| Crystal | Space group | Theory | Result |
|---|---|---|---|
| Ni3Cd2In | P6/mmm | r2SCAN | volume of the unit cell 101.3 Å³; number of formula units Z 1; volume per atom 16.88 Å³ |
| ThB₁₂ | Fm3̄m | r2SCAN+SOC | unit cell volume (Z = 4) 438.5 Å³ |
| Th3Tl5 | Cmcm | r2SCAN+rVV10 | volume of the conventional unit cell 896.3 Å³; number of atoms in the cell 32 |
| AlAs | P6₃mc | PBE | unit cell volume 74.58 Å³; number of atoms in the cell 4; volume per atom 18.64 Å³ |
| MgCuSn | F4̄3m | PBE | unit-cell volume 243.8 Å³; number of formula units Z 4 |
| CdHg₄STe₄ | Imm2 | PET-OMAD-S (machine-learned potential) | volume of the unit cell 649.9 Å³; number of atoms in the cell 20 |
| SrCa₃Ag₆Ga₂ | R3m | PBEsol | cell volume V (hexagonal axes) 763.6 Å³; number of formula units Z 3 |
| CuAl2-type AgIn₂ | - | PET-MAD-S 1.6 (machine-learned potential) | unit-cell volume 270.1 Å³; number of formula units Z 4; volume per atom 22.51 Å³ |
| Zr3Au2In | P4/mmm | OFR2 | unit cell volume 119.4 Å³; number of formula units Z 1; volume per atom 19.90 Å³ |
| BiGa2Te4 | I4/m | r2SCAN+rVV10 | volume of the conventional unit cell 455.4 Å³; number of formula units Z 2 |
| BaSrHfPbO6 | F-43m | MACE-MPA-0 (machine-learned potential) | volume of the conventional unit cell 608.9 Å³; number of atoms in the cell 40; volume per atom 15.22 Å³ |
| ordered Hf₀.₅Ti₀.₅Re | Fm3̄m | PBE | unit cell volume 262.6 Å³; number of atoms in the cell 16 |
| Ti₃Co₂Au₃ | P6̄2m | r2SCAN | conventional cell volume (8 atoms) 119.2 Å³ |
| Nb2WMo4 | Fmm2 | r2SCAN | unit cell volume 455.9 Å³; number of formula units Z 4 |
| ordered AlSe₀.₅S₀.₅ | R3m | CHGNet 0.3.0+D3(BJ) (machine-learned potential) | volume of the conventional unit cell (hexagonal axes, 12 atoms) 260.4 Å³; volume per atom 21.70 Å³ |
| Zn6SnSiNF | F-43m | PET-MAD-S 1.6 (machine-learned potential) | cell volume 633.0 Å³; number of atoms in the cell 40 |
| TiAg | P4/mmm | PBEsol | cell volume V 32.52 Å³; number of formula units Z 1 |
| Ba₂Pt₃HgSn₄ | P4̄m2 | HSE06 | conventional cell volume 250.3 Å³; number of atoms in the cell 10 |
| IrAsS | Pmn2₁ | r2SCAN | volume of the unit cell (6 atoms) 101.5 Å³; volume per atom 16.92 Å³ |
| Co2Pd5AlS2 | I4/mmm | r2SCAN | volume of the unit cell 281.2 Å³; number of formula units Z 2; volume per atom 14.06 Å³ |
| cubic Cs₃AlF₆ | Fm3̄m | PBEsol | unit cell volume (Z = 4) 783.5 Å³ |
| AcAu₃Ge | I4mm | r2SCAN | cell volume V (Z = 2) 226.4 Å³ |
| Y₃ScSb₃Te | Amm2 | PET-OMat-S (machine-learned potential) | conventional cell volume 460.3 Å³; number of formula units Z 2 |
| Y₂W₂O₉ | P1̄ | MACE-MPA-0+D3(BJ) (machine-learned potential) | unit cell volume 329.8 Å³; number of atoms in the cell 26 |